DFT results

cubic pyrochlore Y2Ge2O7, interstitial Ge, under the most favorable growth conditions for the defect
functional: r²SCAN with HSE06 band edges
remark: further charges may be stable
defect formation energy ΔH_D,q (q = +4, E_F = E_V): -6.26 eV
defect formation energy ΔH_D,q (q = 0, E_F = E_V): 8.01 eV

wurtzite BP, missing B atom, under the most favorable growth conditions for the defect
functional: r²SCAN with HSE06 band edges
remark: further charges may be stable
defect formation energy ΔH_D,q (q = 0, E_F = E_V): 3.10 eV
defect formation energy ΔH_D,q (q = -1, E_F = E_V): 3.92 eV
defect formation energy ΔH_D,q (q = -2, E_F = E_V): 5.41 eV
defect formation energy ΔH_D,q (q = -3, E_F = E_V): 7.77 eV

CdCN2 [R-3m, No. 166], Cd-on-N antisite, at the chemical potentials of the host's decomposition phases
functional: r²SCAN with HSE06 band edges
remark: further charges may be stable
defect formation energy ΔH_D,q (q = -3, E_F = E_V): 13.88 eV

monoclinic SnCu2S3, substitutional N impurity at the S site, 4a site (0.37, 0.09, 0.12), most favorable growth conditions for the defect
functional: r²SCAN with HSE06 band edges
remark: further charges may be stable
defect formation energy ΔH_D,q (q = -1, E_F = E_V): 2.44 eV

Ga2SrSi2O8 feldspar, substitutional Cr impurity at the Ga site, Wyckoff site 8f, x = 0.13, y = 0.07, z = 0.88, optimal growth conditions for forming this defect
functional: r²SCAN with HSE06 band edges
defect formation energy ΔH_D,q (q = -3, E_F = E_V): 17.85 eV

tetragonal TiBaO3 [P4mm, No. 99], substitutional Ta impurity at the Ba site, under the most favorable growth conditions for the defect
functional: r²SCAN with HSE06 band edges
remark: further charges may be stable; By its imaginary polar vibration the perfect crystal would distort at 0 K, and these numbers are for the undistorted form
defect formation energy ΔH_D,q (q = +3, E_F = E_V): -6.39 eV

beta-NaBH4 [P42/nmc, No. 137], substitutional Mg impurity at the Na site, at the chemical potentials of the host's decomposition phases
functional: r²SCAN with HSE06 band edges
remark: further charges may be stable
defect formation energy ΔH_D,q (q = +1, E_F = E_V): -3.09 eV
defect formation energy ΔH_D,q (q = 0, E_F = E_V): 3.08 eV
defect formation energy ΔH_D,q (q = -1, E_F = E_V): 9.19 eV

Cd2Si2AsP3 [C2, No. 5], substitutional In impurity at the Cd site, under the most favorable growth conditions for the defect
functional: r²SCAN with HSE06 band edges
defect formation energy ΔH_D,q (q = +1, E_F = E_V): -0.63 eV
defect formation energy ΔH_D,q (q = 0, E_F = E_V): 1.25 eV
defect formation energy ΔH_D,q (q = -1, E_F = E_V): 3.59 eV

SnMgCu2Te4 [I-42m, No. 121], Mg-on-Cu antisite, under the most favorable growth conditions for the defect
functional: r²SCAN+rVV10 with HSE06 band edges
defect formation energy ΔH_D,q (q = +1, E_F = E_V): 0.01 eV
defect formation energy ΔH_D,q (q = 0, E_F = E_V): 0.92 eV

ordered Cd0.75Zn0.25Se [P-43m, No. 215], substitutional Li impurity at the Cd site, under the most favorable growth conditions for the defect
functional: r²SCAN+rVV10 with HSE06 band edges
remark: further charges may be stable
defect formation energy ΔH_D,q (q = +1, E_F = E_V): 1.38 eV
defect formation energy ΔH_D,q (q = 0, E_F = E_V): 1.03 eV
defect formation energy ΔH_D,q (q = -1, E_F = E_V): 1.16 eV

GaInZnO4 [R3m, No. 160], missing Ga atom, under the most favorable growth conditions for the defect
functional: r²SCAN with HSE06 band edges
remark: further charges may be stable
defect formation energy ΔH_D,q (q = -2, E_F = E_V): 8.34 eV
defect formation energy ΔH_D,q (q = -3, E_F = E_V): 10.44 eV

ordered Hg0.5Zn0.5S [Cm, No. 8], substitutional Li impurity at the Hg site, 2a site (0, 0, 0), most favorable growth conditions for the defect
functional: r²SCAN with HSE06 band edges
defect formation energy ΔH_D,q (q = +1, E_F = E_V): 0.51 eV
defect formation energy ΔH_D,q (q = -1, E_F = E_V): 0.85 eV

NaP15 [P-1, No. 2], substitutional O impurity at the P site, Wyckoff position 2i (0.11, 0.91, 0.35), at the chemical potential limit that most favours the defect
functional: r²SCAN+rVV10 with HSE06 band edges
defect formation energy ΔH_D,q (q = +1, E_F = E_V): 0.73 eV
defect formation energy ΔH_D,q (q = 0, E_F = E_V): 2.02 eV
defect formation energy ΔH_D,q (q = -1, E_F = E_V): 3.36 eV

tetragonal chalcocite (Cu2S), substitutional Cr impurity at the Cu site, under the most favorable growth conditions for the defect
functional: r²SCAN with HSE06 band edges
defect formation energy ΔH_D,q (q = +3, E_F = E_V): 1.88 eV
defect formation energy ΔH_D,q (q = +2, E_F = E_V): 1.37 eV
defect formation energy ΔH_D,q (q = +1, E_F = E_V): 1.03 eV
defect formation energy ΔH_D,q (q = 0, E_F = E_V): 1.99 eV
defect formation energy ΔH_D,q (q = -1, E_F = E_V): 4.27 eV

SrTe3O8 [P42/m, No. 84], substitutional C impurity at the O site, 8k site at (0.19, 0.59, 0.19), growth conditions most favorable to the defect
functional: r²SCAN with HSE06 band edges
remark: further charges may be stable
defect formation energy ΔH_D,q (q = +2, E_F = E_V): 2.53 eV
defect formation energy ΔH_D,q (q = +1, E_F = E_V): 4.73 eV
defect formation energy ΔH_D,q (q = 0, E_F = E_V): 6.94 eV

ordered ZnTe0.8S0.2 [Imm2, No. 44], substitutional F impurity at the Te site, Wyckoff 4d, x = 0, y = 0.3, z = 0.29, most favourable chemical potentials for this defect
functional: r²SCAN+rVV10 with HSE06 band edges
defect formation energy ΔH_D,q (q = +1, E_F = E_V): 0.69 eV
defect formation energy ΔH_D,q (q = 0, E_F = E_V): 2.27 eV
defect formation energy ΔH_D,q (q = -1, E_F = E_V): 2.92 eV

C9H6CrO3 [P21/m, No. 11], substitutional Cl impurity at the O site, Wyckoff position 4f (0.43, 0.06, 0.28), chemical potentials set by the host's decomposition products
functional: r²SCAN+rVV10 with HSE06 band edges
defect formation energy ΔH_D,q (q = +1, E_F = E_V): 1.51 eV
defect formation energy ΔH_D,q (q = 0, E_F = E_V): 3.13 eV
defect formation energy ΔH_D,q (q = -1, E_F = E_V): 6.55 eV

Ge3O4 [P42/mbc, No. 135], substitutional F impurity at the O site, at (0.33, 0.83, 0.25), Wyckoff 8g, synthesis conditions most conducive to this defect
functional: r²SCAN with HSE06 band edges
defect formation energy ΔH_D,q (q = +1, E_F = E_V): -0.63 eV
defect formation energy ΔH_D,q (q = 0, E_F = E_V): 1.63 eV
defect formation energy ΔH_D,q (q = -1, E_F = E_V): 3.26 eV

Mo2ZrO8 [C2/m, No. 12], interstitial O, under the most favorable growth conditions for the defect
functional: r²SCAN+rVV10 with HSE06 band edges
defect formation energy ΔH_D,q (q = 0, E_F = E_V): 2.37 eV
defect formation energy ΔH_D,q (q = -1, E_F = E_V): 5.72 eV

K3B6O10Br [R3m, No. 160], substitutional Be impurity at the B site, 9b position, fractional coordinates 0.25, 0.75, 0.34, optimal growth conditions for forming the defect
functional: r²SCAN with HSE06 band edges
remark: further charges may be stable
defect formation energy ΔH_D,q (q = 0, E_F = E_V): 0.83 eV
defect formation energy ΔH_D,q (q = -1, E_F = E_V): 2.82 eV

MgBeO2 [Pna21], Li on Be's site, in the growth that favours it most
functional: r²SCAN with HSE06 band edges
remark: further charges may be stable
defect formation energy ΔH_D,q (q = +1, E_F = E_V): 1.38 eV
defect formation energy ΔH_D,q (q = 0, E_F = E_V): 1.26 eV
defect formation energy ΔH_D,q (q = -1, E_F = E_V): 3.31 eV

rhombohedral GeTe, F at an interstitial site, under the most favorable growth conditions for the defect
functional: r²SCAN+rVV10 with HSE06 band edges
remark: further charges may be stable
defect formation energy ΔH_D,q (q = +1, E_F = E_V): 1.39 eV
defect formation energy ΔH_D,q (q = -1, E_F = E_V): 1.41 eV

C20H14N2O2 [P-1, No. 2], substitutional S impurity at the O site, 2i site at (0.41, 0.47, 0.73), in equilibrium with the host's decomposition products
functional: r²SCAN+rVV10 with HSE06 band edges
defect formation energy ΔH_D,q (q = 0, E_F = E_V): 0.49 eV

MgNa6S4 [P63mc, No. 186], Mg-on-Na antisite, Wyckoff 6c, x = 0.15, y = 0.85, z = 0, in the chemical potential limit that most favors the defect
functional: r²SCAN with HSE06 band edges
defect formation energy ΔH_D,q (q = +1, E_F = E_V): -2.45 eV
defect formation energy ΔH_D,q (q = 0, E_F = E_V): 1.04 eV
defect formation energy ΔH_D,q (q = -1, E_F = E_V): 5.21 eV